With HSE, we obtain for the Se_i defect in cubic ordered ZnTe0.125Se0.875 (F-43m, #216) (remark: further charges may be stable) a transition level above valence band (+2/0) of 0.20 eV and a transition level below conduction band (+2/0) of 1.87 eV.
With r2SCAN+rVV10, we obtain for monoclinic CsYInTe3 (P2_1/m, #11) a resistivity times mean free path along worst axis of 476 ×10⁻¹⁶ Ω m².
With r²SCAN, we obtain for orthorhombic Mg2In (Pnma, #62) a colour CIELAB (L*) of 94, a colour CIELAB (a*) of 0.00, a colour CIELAB (b*) of 1 and a colour CIELAB (C*) of 1.
With r2SCAN+rVV10, we obtain for monoclinic C12H8CuN8NiO4 (C2/c, #15) a bulk modulus of 23 GPa.